Computed values

With PBEsol, we obtain for L21 SnRu₂Zr a unit-cell volume of 261.7 Å³, a number of atoms in the cell of 16 and a volume per atom of 16.35 Å³.
Calculations on FeB2 [Pnma] with r2SCAN yield a unit cell volume of 84.96 Å³ and a number of formula units Z of 4.
Calculations on Y₆P₂TeS₃ [#12] with r2SCAN yield a cell volume V (24 atoms) of 554.9 Å³ and a volume per atom of 23.12 Å³.
With r2SCAN, we obtain for AlCuSeS [#24] a conventional cell volume (16 atoms) of 318.7 Å³.